Computed values

1. In2AsP [No. 1]: PET-OMat-S (machine-learned potential) unit cell volume 224.2 Å³, number of formula units Z 2
2. CdSn3Te4 [No. 221]: LAK unit cell volume 267.4 Å³, number of formula units Z 1
3. Ti2Nb3CN4 [P-6m2]: MS-PBEl unit cell volume 106.4 Å³, number of atoms in the cell 10
4. Ag2O3 [Fdd2]: vdW-DF2 unit cell volume (40 atoms) 561.2 Å³
5. TaCo2As3 [Pmn21]: r²SCAN+rVV10 unit cell volume 1045 Å³, number of formula units Z 12, volume per atom 14.51 Å³
6. Sr4NiIn [No. 2]: DFT-r2SCAN unit cell volume (Z = 4) 870.7 Å³
7. WB4 [No. 71]: DFT-HSE06 unit cell volume 84.58 Å³, number of atoms in the cell 10
8. Cu3O4 [No. 223]: r²SCAN+rVV10 unit cell volume 142.7 Å³, number of formula units Z 2, volume per atom 10.19 Å³
9. PtO [P42/mmc]: DFT-PBEsol (remark: doubtful: two programs disagree under PBEsol) unit cell volume 50.68 Å³, number of atoms in the cell 4
10. C14H14INO [P21]: r²SCAN+rVV10 unit cell volume (Z = 2) 617.5 Å³, volume per atom 9.960 Å³
11. La2InGaC2O2 [No. 156]: DFT-r2SCAN unit cell volume (8 atoms) 133.3 Å³
12. Sc4Pd3Cu [P4/mmm]: DFT-r2SCAN unit cell volume (8 atoms) 141.1 Å³
13. SrPbMgMoO6 [No. 82]: DFT-r2SCAN unit cell volume 248.6 Å³, number of atoms in the cell 20
14. wurtzite-derived Zn2PN3: r²SCAN+rVV10 unit cell volume 248.9 Å³, number of atoms in the cell 24, volume per atom 10.37 Å³
15. NbSnS3Se [No. 8]: rVV10 unit cell volume 573.9 Å³, number of formula units Z 4
16. alpha-CsHF2 [I4/mcm]: DFT-PBEsol unit cell volume 287.3 Å³, number of formula units Z 4
17. FrUSbO6 [No. 74]: DFT-r2SCAN unit cell volume 627.8 Å³, number of formula units Z 4
18. Cs4BeAsP [No. 160]: DFT (LDA) unit cell volume (hexagonal axes) 790.2 Å³, number of atoms in the cell 21
19. Ba2Sr6Hf2Sn2O14SeS [No. 5]: DFT-r2SCAN unit cell volume (56 atoms) 933.5 Å³
20. CsI [No. 225]: r²SCAN+rVV10 unit cell volume 452.0 Å³, number of formula units Z 4
21. AgInSO5 [No. 15]: r²SCAN-L unit cell volume (Z = 4) 429.9 Å³, volume per atom 13.44 Å³
22. Ag5Cu [P4/mmm]: DFT-PBEsol unit cell volume 94.68 Å³, number of atoms in the cell 6, volume per atom 15.78 Å³
23. C3S2 [No. 64]: r²SCAN+rVV10 unit cell volume (Z = 4) 408.8 Å³
24. Ge2PtSe2Te2 [C2/m]: rVV10 unit cell volume 369.3 Å³, number of formula units Z 2, volume per atom 26.38 Å³